{"compound": "Mg₂MoSe₅", "space_group": "Cmcm, No. 63", "system": "external pressure of 15 GPa", "method": "HSE06 hybrid DFT", "calculated band gap Eg [eV]": 0.00}
{"compound": "C16H11N5S2", "space_group": "P-1", "method": "r²SCAN+rVV10", "calculated band gap Eg [eV]": 2.06}
{"compound": "ThSi2-type YSi2", "space_group": "I41/amd", "system": "+1.5% biaxial strain in the (001) plane", "lab value": "unstrained YSi2 (phase not stated): band gap = 0 eV (metallic, no gap)", "method": "HISS", "calculated band gap Eg [eV]": 0.00}
{"compound": "C₁₄H₁₄O₆", "space_group": "P1̄, No. 2", "method": "HSE06 hybrid DFT", "calculated band gap Eg [eV]": 2.45}
{"compound": "KAg2GeF8", "space_group": "P-1", "method": "HSE06 hybrid DFT", "calculated band gap Eg [eV]": 1.39}
{"compound": "Mg5AgZn2", "space_group": "I4/mcm", "method": "r2SCAN meta-GGA", "calculated band gap Eg [eV]": 0.00}
{"compound": "CsY₂CuTe₂Se₂", "space_group": "P3m1, No. 156", "method": "HSE06 hybrid DFT", "calculated band gap Eg [eV]": 1.18}
{"compound": "BiAs3Se6", "space_group": "P21/m", "system": "(010) surface, 5.7 Å film", "method": "r2SCAN meta-GGA", "calculated band gap Eg [eV]": 0.65}
{"compound": "PdGeF₆", "space_group": "P3̄1c, No. 163", "method": "HSE06 hybrid DFT", "calculated band gap Eg [eV]": 4.32}
{"compound": "NbRuCo", "space_group": "P63/mmc", "method": "HISS", "calculated band gap Eg [eV]": 0.00}
{"compound": "ZrTiSiGe", "space_group": "Pmmm", "method": "r2SCAN meta-GGA", "calculated band gap Eg [eV]": 0.00}
{"compound": "Nb2PtNi", "space_group": "I4/mmm", "method": "HSE06 hybrid DFT", "calculated band gap Eg [eV]": 0.00}